First-principles data

crystal, space group, method, result
WN2, P63/mmc, hybrid DFT (HSE06), unit-cell volume (Z = 2) 56.22 Å³
LuSH, P4/nmm, SevenNet-0 (machine-learned potential), unit-cell volume (6 atoms) 86.57 Å³
Ba2LaBiO6, C2/m, SOGGA, unit-cell volume 332.5 Å³; number of formula units Z 2
monoclinic Sb2O3, P2_1/c, DFT-PBEsol, unit-cell volume (Z = 4) 322.4 Å³
tetragonal Pt2KP2, I4/mmm, PET-MAD-S 1.6 (machine-learned potential), unit-cell volume 217.3 Å³; number of atoms in the cell 10
chalcopyrite SnCdP2, -, SevenNet-l3i5 (machine-learned potential), unit-cell volume 420.1 Å³; number of atoms in the cell 16
C10Cl8, P21/c, rVV10, unit-cell volume (36 atoms) 639.1 Å³; volume per atom 17.75 Å³
rhombohedral Ba2OS, R-3m, DFT (LDA), "unit-cell volume (hexagonal axes, Z = 3) 302.2 Å³"